Formula	Space group	Theory	Vibrational entropy S_vib at T = 50 K [J/(mol K)]	Vibrational entropy S_vib at T = 100 K [J/(mol K)]	Vibrational entropy S_vib at T = 200 K [J/(mol K)]	Vibrational entropy S_vib at T = 298 K [J/(mol K)]	Vibrational entropy S_vib at T = 600 K [J/(mol K)]	Vibrational entropy S_vib at T = 1000 K [J/(mol K)]
Sr6CuRu2O12	C2/m	r2SCAN meta-GGA	38	145	351	512	842	1100